Simulation summary

With revTPSS, we obtain for NaBO<sub>2</sub> (space group R-3c) a cell volume V (hexagonal axes, Z = 18) of 799.9 Å³.

Calculations on Ba<sub>4</sub>AgIn (space group P4/mmm) with r2SCAN meta-GGA yield a cell volume V of 278.6 Å³, a number of formula units Z of 1 and a volume per atom of 46.43 Å³.

Calculations on Li16Ta2N8O (space group R-3) with DFT (PBE) yield a cell volume V (hexagonal axes, Z = 3) of 788.9 Å³.

Calculations on IrBr<sub>2</sub>Cl<sub>2</sub> (space group P2/m) with r2SCAN+rVV10 yield a cell volume V (10 atoms) of 244.0 Å³.

With PET-OMat-S (machine-learned potential), we obtain for Hf<sub>8</sub>Si (space group I4/mmm) a cell volume V (18 atoms) of 379.9 Å³ and a volume per atom of 21.10 Å³.

Calculations on Pb<sub>2</sub>TiS<sub>3</sub>Se<sub>3</sub> (space group P3m1) with DFT-LDA yield a cell volume V (Z = 1) of 198.7 Å³ and a volume per atom of 22.08 Å³.

With r2SCAN+rVV10, we obtain for K<sub>2</sub>WTcO<sub>6</sub> (space group Fm-3m) a cell volume V of 478.8 Å³ and a number of formula units Z of 4.

With r2SCAN meta-GGA, we obtain for Ga4Al3N4Sb3 (space group Cm) a cell volume V (Z = 2) of 466.9 Å³.